Calculated properties

## SnK2Se3 (P-1), 119Sn Mössbauer parameters
r2SCAN+rVV10 results
chemical isomer shift of tin relative to SnO2 or CaSnO3: 1.51 mm/s
nuclear quadrupole splitting of Sn: 1.13 mm/s
electric field gradient V_zz at Sn: 11.8 ×10²¹ V/m²
EFG asymmetry parameter η at the Sn site: 0.99

## SnCoSc (P-62m), 119Sn Mössbauer parameters
DFT-r2SCAN results
chemical isomer shift of tin relative to SnO2 or CaSnO3: 1.64 mm/s